r2SCAN+U run on Rb2PuO3 (C2/m) finished: unit cell volume (24 atoms) = 454.3 Å³
hybrid DFT (HSE06) run on C3 Si5 (No. 160) finished: unit cell volume (hexagonal axes, 24 atoms) = 294.3 Å³, volume per atom = 12.26 Å³
DFT (r2SCAN) run on beta-tellurium(IV) oxide finished: unit cell volume = 382.3 Å³, number of formula units Z = 8, volume per atom = 15.93 Å³
TM run on W3V (P4/mmm) finished: volume of the unit cell (4 atoms) = 60.88 Å³
DFT (r2SCAN) run on TaIr2Cu (I4/mmm) finished: unit cell volume = 115.6 Å³, number of atoms in the cell = 8
rVV10 run on LaSeAt (R-3m) finished: conventional cell volume (hexagonal axes, 18 atoms) = 706.5 Å³, volume per atom = 39.25 Å³
HSE12 run on cubic YOH (No. 216) finished: volume of the unit cell = 145.0 Å³, number of atoms in the cell = 12, volume per atom = 12.08 Å³
r2SCAN+rVV10 run on Ga4 K1 Pt3 (No. 123) finished: unit cell volume = 150.9 Å³, number of atoms in the cell = 8
r2SCANh run on Cd7 Mg8 P32 Pt1 Si16 (No. 81) finished: volume of the unit cell (64 atoms) = 1327 Å³, volume per atom = 20.73 Å³
DFT (PBEsol) run on Co1 Ge1 La1 N1 (No. 129) finished: unit cell volume (Z = 2) = 124.0 Å³
r2SCAN-L run on Ag3 Pt2 Sc3 (No. 189) finished: unit cell volume = 152.9 Å³, number of atoms in the cell = 8
DFT (PBEsol) run on Co1 Cu1 Pt1 (No. 129) finished: unit-cell volume (6 atoms) = 74.33 Å³
rev-vdW-DF2 run on TiTe₃ (titanium tritelluride) (No. 11) finished: unit cell volume = 215.3 Å³, number of formula units Z = 2
DFT (r2SCAN) run on Co9 La1 Si4 (No. 140) finished: conventional cell volume (Z = 4) = 693.3 Å³
DFT (PBEsol) run on Au1 Ca1 Ge2 Ni1 (No. 119) finished: unit cell volume = 180.8 Å³, number of formula units Z = 2
MACE-MPA-0 (machine-learned potential) run on Ge1 N8 Si3 Sn2 (No. 6) finished: volume of the conventional unit cell = 177.2 Å³, number of atoms in the cell = 14
HISS run on Ta1 Zn3 (No. 187) finished: cell volume = 63.33 Å³, number of atoms in the cell = 4, volume per atom = 15.83 Å³
DFT (r2SCAN) run on Y2Pd9Sn (P4/mmm) finished: unit-cell volume (12 atoms) = 201.5 Å³
r2SCAN+rVV10 run on Cl8 Eu1 Sr3 (No. 139) finished: unit cell volume = 667.9 Å³, number of atoms in the cell = 24, volume per atom = 27.83 Å³
r2SCAN+U run on Fe2 O8 Si2 Sr1 (No. 147) finished: unit cell volume = 189.7 Å³, number of formula units Z = 1, volume per atom = 14.59 Å³
r2SCANh run on Ga3 Ir1 (No. 136) finished: volume of the unit cell = 278.6 Å³, number of formula units Z = 4
DFT (r2SCAN) run on Ac4 Cu1 Li1 O8 (No. 65) finished: volume of the unit cell (Z = 2) = 444.9 Å³, volume per atom = 15.89 Å³
DFT (r2SCAN) run on Cr1 Nb1 Si1 (No. 189) finished: unit cell volume = 132.0 Å³, number of atoms in the cell = 9, volume per atom = 14.67 Å³
MS-B86bl run on Hf2ZrO (Cc) finished: cell volume = 277.2 Å³, number of formula units Z = 4